Computed values

Q: What does r2SCAN+rVV10 give for SnGe2Te3 (Immm)?
A: The electrons per atom (filled shells, Sn 5s) is 1.8, the band centre from the Fermi level (filled shells, Sn 5s) is -6.66 eV, the electrons per atom (filled shells, Sn 5p) is 2.0, the electrons per atom (filled shells, Ge 4s) is 1.9, the band centre from the Fermi level (filled shells, Ge 4s) is -7.89 eV and the electrons per atom (filled shells, Ge 4p) is 2.2.

Task: estimate the r2SCAN+rVV10 result for monoclinic C5 Cl1 N5 S3 (#14).
Answer: electrons per atom (filled shells, Cl 3p) 5.0 and band centre from the valence band top (filled shells, Cl 3p) -3.68 eV

Task: estimate the DFT (r2SCAN) result for tetragonal Cu1 Er1 Sb2 (#129).
Answer: electrons per atom (filled shells, Er 5d) 2.3, band centre from the Fermi level (filled shells, Er 5d) -3.02 eV, electrons per atom (filled shells, Cu 3d) 9.8, band centre from the Fermi level (filled shells, Cu 3d) -3.27 eV, electrons per atom (filled shells, Sb 5s) 1.6 and band centre from the Fermi level (filled shells, Sb 5s) -9.75 eV

Q: What does DFT (r2SCAN) give for orthorhombic In1 O6 Pt3 (#65)?
A: The electrons per atom (filled shells, O 2p) is 4.8 and the band centre from the Fermi level (filled shells, O 2p) is -5.94 eV.

Q: What does DFT (r2SCAN) give for ScTaRu2 (Pmma)?
A: The electrons per atom (filled shells, Sc 3d) is 1.8, the band centre from the Fermi level (filled shells, Sc 3d) is -2.49 eV, the electrons per atom (filled shells, Ta 5d) is 3.7, the band centre from the Fermi level (filled shells, Ta 5d) is -3.55 eV, the electrons per atom (filled shells, Ru 4d) is 7.4 and the band centre from the Fermi level (filled shells, Ru 4d) is -2.95 eV.

Task: estimate the r2SCAN+rVV10 result for triclinic C₁₅H₁₉N (#2).
Answer: electrons per atom (filled shells, C 2p) 2.9, band centre from the valence band top (filled shells, C 2p) -4.90 eV, electrons per atom (filled shells, H 1s) 0.7, band centre from the valence band top (filled shells, H 1s) -5.48 eV, electrons per atom (filled shells, N 2p) 3.4 and band centre from the valence band top (filled shells, N 2p) -3.57 eV

Task: estimate the DFT (r2SCAN) result for LaPdAg (P-62m).
Answer: electrons per atom (filled shells, Ag 4d) 9.8 and band centre from the Fermi level (filled shells, Ag 4d) -4.99 eV

Task: estimate the r2SCAN+rVV10 result for orthorhombic Ag1 Mn1 Te2 (#72).
Answer: electrons per atom (filled shells, Te 5p) 4.6 and band centre from the Fermi level (filled shells, Te 5p) -2.56 eV

Task: estimate the r2SCAN+rVV10 result for monoclinic C₁₃H₉ClF₅N (#7).
Answer: electrons per atom (filled shells, C 2p) 2.6, band centre from the valence band top (filled shells, C 2p) -4.73 eV, electrons per atom (filled shells, H 1s) 0.6, band centre from the valence band top (filled shells, H 1s) -5.28 eV, electrons per atom (filled shells, N 2p) 3.6 and band centre from the valence band top (filled shells, N 2p) -7.09 eV

Q: What does r2SCAN+rVV10 give for La(H2PO2)3·H2O (P-1)?
A: The electrons per atom (filled shells, P 3p) is 1.9, the band centre from the valence band top (filled shells, P 3p) is -4.79 eV, the electrons per atom (filled shells, O 2p) is 4.9 and the band centre from the valence band top (filled shells, O 2p) is -2.24 eV.

Q: What does DFT (r2SCAN) give for cubic Cu6 Ge1 Se8 Ti1 (#216)?
A: The electrons per atom (filled shells, Ge 4p) is 2.2, the electrons per atom (filled shells, Se 4p) is 4.7 and the band centre from the Fermi level (filled shells, Se 4p) is -3.40 eV.

Q: What does DFT (r2SCAN) give for cubic Nd1 Zn1 (#221)?
A: The electrons per atom (filled shells, Nd 5d) is 2.7, the band centre from the Fermi level (filled shells, Nd 5d) is -1.59 eV, the electrons per atom (filled shells, Zn 3d) is 9.9 and the band centre from the Fermi level (filled shells, Zn 3d) is -7.23 eV.

Q: What does DFT (r2SCAN) give for cubic Fe1 La3 Sn1 (#221)?
A: The electrons per atom (filled shells, Sn 5s) is 1.4, the band centre from the Fermi level (filled shells, Sn 5s) is -6.79 eV, the electrons per atom (filled shells, Sn 5p) is 3.1 and the band centre from the Fermi level (filled shells, Sn 5p) is -1.46 eV.

Task: estimate the DFT (r2SCAN) result for triclinic Ag3 As2 O8 (#2).
Answer: electrons per atom (filled shells, Ag 4d) 9.4, band centre from the Fermi level (filled shells, Ag 4d) -3.03 eV, electrons per atom (filled shells, As 4s) 0.5, band centre from the Fermi level (filled shells, As 4s) -9.46 eV, electrons per atom (filled shells, As 4p) 1.2 and band centre from the Fermi level (filled shells, As 4p) -5.58 eV

Task: estimate the r2SCAN+rVV10 result for triclinic Ba1 F8 O2 V2 (#2).
Answer: electrons per atom (filled shells, Ba 5p) 6.0, band centre from the valence band top (filled shells, Ba 5p) -8.58 eV, electrons per atom (filled shells, V 3d) 2.7, band centre from the valence band top (filled shells, V 3d) -2.85 eV, electrons per atom (filled shells, O 2p) 4.4 and band centre from the valence band top (filled shells, O 2p) -1.12 eV

Q: What does r2SCAN+U give for triclinic Ge1 Mn1 O5 Pr1 (#2)?
A: The electrons per atom (filled shells, Pr 5d) is 1.1, the band centre from the valence band top (filled shells, Pr 5d) is -3.68 eV, the electrons per atom (filled shells, Mn 3d) is 4.9, the band centre from the valence band top (filled shells, Mn 3d) is -3.43 eV, the electrons per atom (filled shells, Ge 4s) is 0.5 and the band centre from the valence band top (filled shells, Ge 4s) is -7.86 eV.